First-principles data

Calculations on Ge3Sb2SeS2Te3 (space group Cm) with PET-MAD-S 1.6 (machine-learned potential) yield a volume of the unit cell of 634.7 Å³ and a number of atoms in the cell of 22.
With PBE, we obtain for dipotassium hexafluorotitanate (space group P3̄m1) a conventional cell volume (Z = 1) of 139.7 Å³.